Simulation summary

crystal  symmetry  system  method  remark  result
MgV2O10P2  C2/m, monoclinic  -  HSE06  -  theoretical band gap 3.8 eV
Co2RuW  P4/mmm, tetragonal  -  HSE06  -  energy of formation 0.3 eV per atom
La2Au3Ga4Ge  P-4m2  -  r2SCAN  -  reflectance (450 nm) 52 %; reflectance (550 nm) 56 %; reflectance (633 nm) 56 %; reflectance (650 nm) 57 %
CaMgAgLa  F-43m  -  r2SCAN  -  lowest optical phonon at the zone centre (negative if imaginary) 65.82 cm⁻¹
Im-3m W(110) on P42/mnm ZnF2(110)  -  -  r2SCAN+rVV10 with HSE06 band edges  this method failed a lab check: a barrier's change between two metals on one substrate  electron barrier 1.66 eV; hole barrier 4.49 eV
Sn2Ir2Ba  P4/nmm, tetragonal  -  r2SCAN  -  mean Bader charge (Ba) 1.29 e; mean Bader charge (Ir) -1.17 e; mean Bader charge (Sn) 0.52 e
Cs3Er2Br9  R-3c  -  r2SCAN+rVV10  -  hole mass (in the ab plane) 1.8 m_e; hole mass (along c) 2.3 m_e
rock-salt TiC  Fm-3m  +0.75% uniaxial strain along [001]  GFN1-xTB (tight binding)  without LO-TO splitting  top optical phonon 386 cm⁻¹
CuPt2Rh  I4/mmm, tetragonal  -  r2SCAN  -  magnetisation 0.082 T; spin polarisation at Fermi level 25 %
monolayer GaTe/ZrSiSe  -  -  r2SCAN+rVV10  -  unrelaxed work of separation 0.280 J/m²; spacing 3.395 Å; work function of the contact 4.915 eV; change of vacuum level on adding the sheet -0.064 eV
thallium bismuth telluride  R-3m, rhombohedral  Pb-on-Tl substitution (Pb_Tl)  r2SCAN+rVV10 with HSE06 band edges  further charges may be stable  transition level above valence band (+1/0) 0.67 eV; transition level below conduction band (+1/0) 0.00 eV
Bi3Pt2Ba3  Cmcm, orthorhombic  -  r2SCAN+rVV10  -  energy of formation -0.9 eV per atom